When Cs2TlBiCl6 [#225] is calculated with HSE06 hybrid DFT, the calculated E_gap is 2.89 eV.
We ran r²SCAN+rVV10 on FrNa2PS4 [#121] and found that its principal component of the electric field gradient at the phosphorus site is 0.067 ×10²¹ V/m², its EFG asymmetry parameter η at the P site is 0.00, its principal component of the electric field gradient at the sulfur site is 19.4 ×10²¹ V/m², its EFG asymmetry parameter η at the S site is 0.09, its S quadrupolar coupling constant C_Q (absolute value) is 32.5 MHz and its highest S NQR frequency is 16.3 MHz.
When HfVB3 [#63] is calculated with r2SCAN meta-GGA, the L* is 76, the redness (a*) is 3, the colour coordinate b* is 1 and the C*_ab is 3.
We ran r2SCAN meta-GGA on LaRhPdSnAs [#129] and found that its La 5d partial density of states at the Fermi level per eV per La atom is 0.60, its La 4f partial density of states at the Fermi level per eV per La atom is 0.081, its Rh 4d partial density of states at the Fermi level per eV per Rh atom is 0.41, its Pd 4d partial density of states at the Fermi level per eV per Pd atom is 0.28, its Sn 5s partial density of states at the Fermi level per eV per Sn atom is 0.033 and its Sn 5p partial density of states at the Fermi level per eV per Sn atom is 0.57.
When Ti3Rh2Cu [P4/mmm] is calculated with r2SCAN meta-GGA, the spectral extent of optical hyperbolicity is 0.00 eV and the average imaginary part of the interband relative permittivity (800–2500 nm) is 46.
We ran DFT (PBEsol) on ordered In0.5Al0.5S [#62] and found that its lowest zone-center optical phonon frequency (negative if imaginary) is 29.99 1/cm.
We ran r2SCAN meta-GGA on Rb2NpRu3O12 [#3] and found that its minimum Ru–O interatomic distance is 1.85 Å, its minimum Np–O interatomic distance is 2.04 Å and its minimum Rb–O interatomic distance is 3.02 Å.
We ran Boltzmann transport in two models of scattering (r²SCAN's bands fitted to HSE06's, with spin-orbit coupling) on Bi2MgTe4 [#166] (temperature: 900, bands: hse06, doping: 20) and found that its two-signed Seebeck coefficient S (T = 900 K) is 0.0 μV/K.
We ran r2SCAN meta-GGA on Fe11Si [#65] and found that its shortest Fe–Fe distance is 2.45 Å and its minimum Fe–Si interatomic distance is 2.47 Å.
When the (110) Ti2CuSb3 surface [#115] is calculated with r2SCAN meta-GGA, the γ_surf is 0.63 J m⁻².
We ran r²SCAN+U and PBEsol+U on Ti3O5 [#13] and found that its highest polar LO phonon frequency is 835 1/cm.
When Nd3IrO7 [#6] is calculated with r2SCAN meta-GGA, the average Bader charge of Nd is 2.21 e, the average Bader charge of Ir is 2.03 e and the average Bader charge of O is -1.24 e.